First-principles data

When Au2AlTe3 (Cc) is calculated with r2SCAN+rVV10 (remark: metallic, and in good metals electrons carry most of the heat), the bulk over shear modulus is 4.53, the longitudinal sound speed is 3.21 km/s, the transverse sound speed is 1.33 km/s, the mean sound speed is 1.50 km/s, the Debye temperature is 145 K and the minimum lattice thermal conductivity is 0.34 W/(m K).
When La5Ge5Si2 (C2/m) is calculated with r²SCAN, the volume is 25.1 Å³ per atom.
When Ag2ScInO4 (No. 164) is calculated with r²SCAN, the mean Bader charge (Ag) is 0.51 e, the mean Bader charge (Sc) is 2.10 e, the mean Bader charge (In) is 1.95 e and the mean Bader charge (O) is -1.27 e.
We ran r2SCAN+rVV10 with HSE06 band edges on Cl on O's site in O1-NiO2 (P-3m1) and found that its zero phonon line (hole capture at charge 0) is 1.67 eV, its relaxation energy (hole capture at charge 0) is 0.29 eV, its mean phonon energy (hole capture at charge 0) is 53 meV and its emission peak if radiative (hole capture at charge 0) is 1.38 eV.
When Na3Cr2PaTe6 (No. 12) is calculated with r2SCAN+rVV10, the sizes of spin moments (with spin-orbit coupling, Cr) is 3.65 μB, the sizes of spin moments (with spin-orbit coupling, Pa) is 0.69 μB and the net spin moment (with spin-orbit coupling) is 7.95 μB per formula unit.
When Y4CoPt3 (Pmm2) is calculated with r²SCAN, the elastic constant (C44) is 38.6 GPa, the elastic constant (C55) is 28.1 GPa and the elastic constant (C66) is 37.4 GPa.
We ran r2SCAN with HSE06 band edges on PdPb2 on InP(110) (remark: this method failed its lab check) and found that its electron barrier is 0.43 eV and its hole barrier is 0.91 eV.
When the (110) surface plane of VW3Cr4 (No. 123) (6.3 Å thick layer) is calculated with PBEsol, the density of states within about 0.2 eV of the Fermi level is 1.206 states/eV per atom.
We ran r2SCAN+rVV10 on TcSbO2F8 (No. 14) and found that its energy above hull is 0.0 meV/atom, its cohesive energy is 4.06 eV/atom, its density is 4.01 g/cm³ and its formation energy with spin-orbit coupling is -2.204 eV/atom.
We ran r²SCAN on Na2Cr2SiSe6 (No. 12) and found that its energy of formation is -0.92 eV per atom.
When NaCuC2 (No. 123) ((110) plane strained biaxially by +1%) is calculated with r2SCAN+D4 (remark: without LO-TO splitting), the top optical phonon is 1974 cm⁻¹.
We ran r²SCAN on GaCr5S8 (No. 8) and found that its electrons per atom (filled shells, Ga 4s) is 1.8, its band centre from the valence band top (filled shells, Ga 4s) is -3.76 eV, its electrons per atom (filled shells, Ga 4p) is 0.9, its electrons per atom (filled shells, Cr 3d) is 4.7, its band centre from the valence band top (filled shells, Cr 3d) is -2.25 eV and its electrons per atom (filled shells, S 3p) is 4.6.